| crystal | symmetry | system | functional | remark | result |
|---|---|---|---|---|---|
| TiNb5 | Cmmm, orthorhombic | - | r²SCAN | - | colour CIELAB (L*) 78; colour CIELAB (a*) 2; colour CIELAB (b*) -1; colour CIELAB (C*) 2 |
| BaAu2HfSe4 | I222 | - | HSE06 | - | volume 29.5 Å³/atom |
| ScHfZr2N4 | P2/m, monoclinic | neutral Hf-on-Sc antisite (Hf_Sc), 32-atom simulation cell | r²SCAN | - | density of states within about 0.4 eV of the Fermi level 0.280 states/eV per atom |
| PbB4O7 | Pmn2_1, orthorhombic | - | r²SCAN | - | mean phonon frequency (Pb) 77 cm-1; mean phonon frequency (B) 832 cm-1; mean phonon frequency (O) 594 cm-1 |
| Na2CeCdO4 | P2/m, monoclinic | - | r²SCAN | - | energy of formation -2.30 eV/atom |
| La2NiPt4Si3 | P-4m2, tetragonal | - | r²SCAN | - | electrons per atom (filled shells, Pt 5d) 8.9; band centre from the Fermi level (filled shells, Pt 5d) -4.06 eV; electrons per atom (filled shells, Si 3p) 2.9; band centre from the Fermi level (filled shells, Si 3p) -3.93 eV |
| Cs4SrHg3F12 | Im-3m, cubic | - | HSE06 | - | calculated band gap 3.41 eV |
| CuAlCl4 | Pna2_1, orthorhombic | - | r²SCAN and r²SCAN+rVV10 | signs depend on the cell's orientation | ions' part of the Pockels coefficient (r33) -1.47 pm/V; ions' part of the Pockels coefficient (r23) 0.97 pm/V; ions' part of the Pockels coefficient (r51) 0.80 pm/V; ions' part of the Pockels coefficient (r13) 0.67 pm/V; ions' part of the Pockels coefficient (r42) 0.70 pm/V |
| La4Ge2As | I-42d, tetragonal | - | r²SCAN | - | energy of formation -1.17 eV/atom |
| amorphous Zr95La5 oxynitride with 20% N | - | - | r²SCAN+rVV10 | a learned potential made the glass | harmonic heat capacity (500 K) 0.515 J/(g K); harmonic heat capacity (600 K) 0.531 J/(g K) |
| tetragonal GeO2 | - | Al-Ga pair (Al_Ge–Ga_Ge) | HSE06 | the host may rearrange around Al_Ge–Ga_Ge(+1) | net spin moment (charge +1) 1 μB |
| non-crystalline Ni-Si (33 at.% Si, balance Ni) | - | - | r²SCAN | a learned potential made the glass | Kubo-Greenwood resistivity at 300 K 137 μΩ cm |
| PdAu | Pm-3m, cubic | - | r²SCAN | - | states at Fermi level with spin-orbit coupling 0.64 per eV per atom |
| Mn4SnSb3 | P-6m2, hexagonal | - | r²SCAN | - | elastic constant (C11) 100 GPa; elastic constant (C12) 49.0 GPa; elastic constant (C13) 31.8 GPa; elastic constant (C33) 78.1 GPa; elastic constant (C44) 51.0 GPa |
| Cu2O(SeO4) | C2/c | - | r²SCAN | - | gap slope with pressure -59.5 meV/GPa; calculated gap slope with log volume 4.08 eV; calculated least direct gap slope with log volume 0.07 eV; log moment slope with log volume 0.27; hydrostatic bulk modulus 68.6 GPa |
| Ca2Mn2C2N | C2/m, monoclinic | - | r²SCAN | - | states at the Fermi level 0.22 per eV per atom |
| Ni5Co2SiGe3 | P3m1, trigonal | shear strain of +5.4% between the [1-100] and [11-20] directions | PBEsol+DMFT | - | largest lasting moment of a d shell in the paramagnet 0.251 μB; largest instantaneous moment of a d shell 1.424 μB; mass enhancement of the quasiparticles 1.404 |
| EuFe2Br8 | C2/m, monoclinic | - | r²SCAN+U+rVV10 | - | energy of formation -1.08 eV/atom |
| PrSi | Pnma | - | r²SCAN | - | elastic constant (C44) 50.1 GPa; elastic constant (C55) 49.1 GPa; elastic constant (C66) 72.2 GPa |
| BiTaO4 | C2/c, monoclinic | - | r²SCANh | without LO-TO splitting | top optical phonon 777 cm-1 |
| V6FeSn | Pm-3, cubic | - | r²SCAN | - | volume 13.9 Å³/atom |
| MnCo3 | Immm, orthorhombic | - | r²SCAN | - | absorption of a small sphere in water (400 to 700 nm) 14 μm²/μm³; absorption of a small sphere in water (700 to 1350 nm) 6.0 μm²/μm³ |
| CaTi(PO4)2 | C2/c, monoclinic | - | r²SCAN | without LO-TO splitting | top optical phonon 1204 cm-1 |
| Li4AgPu3S8 | R-3m, rhombohedral | - | r²SCAN | - | site moments (Ag) -0.05 μB; site moments (Pu) 4.28 μB |